Computed values

AgMg2InS4 [Cm]; PBEsol, with the gap widened to HSE06's; electronic permittivity with the gap widened to HSE06's: 4.9; static permittivity with the gap widened to HSE06's: 8.4
CuHg2BS4 [I-4]; PBEsol, with the gap widened to HSE06's; electronic permittivity with the gap widened to HSE06's: 9.0; static permittivity with the gap widened to HSE06's: 17.2
Zr2N2Se [P6_3/mmc]; PBEsol, with the gap widened to HSE06's; electronic permittivity with the gap widened to HSE06's: 9.2; static permittivity with the gap widened to HSE06's: 23.4
HgBeSe2 [I-42d]; PBEsol, with the gap widened to HSE06's; electronic permittivity with the gap widened to HSE06's: 7.6; static permittivity with the gap widened to HSE06's: 14.5
ordered CuGa0.5Al0.5O2 [P-3m1]; PBEsol, with the gap widened to HSE06's; electronic permittivity with the gap widened to HSE06's: 4.9; static permittivity with the gap widened to HSE06's: 9.0